Formula	Space group	Theory	Absorptive part of the interband relative permittivity at 0.5 eV	Absorptive part of the interband relative permittivity at 0.75 eV	Absorptive part of the interband relative permittivity at 1 eV	Absorptive part of the interband relative permittivity at 1.25 eV	Absorptive part of the interband relative permittivity at 1.5 eV	Absorptive part of the interband relative permittivity at 2 eV
ScNb5	Cmmm	r2SCAN	146	67	45	34	26	16
Ni2IrPd	R-3m	r2SCAN	145	106	68	42	36	24